## Ba4HfO6 in R-3c, (10-11) surface, ending in O over 2 Ba, from the bulk band edges
r²SCAN results
surface electron affinity (EA): -0.28 eV

## monoclinic Ba2MgB2S6 in C2/m, (100) surface, 14.9 Å thick film
GGA-PBEsol results
surface electron affinity (EA): 2.74 eV

## monoclinic CaH2P2O7 in C2/c, (112) surface, terminated by H over O, O, O and H, from the bulk band edges
HSE06 results
surface electron affinity (EA): 1.27 eV

## tetragonal GdVO4 in I4_1/amd, (101) surface, terminated by Gd over 2 O, from the bulk band edges
r²SCAN results
surface electron affinity (EA): 2.57 eV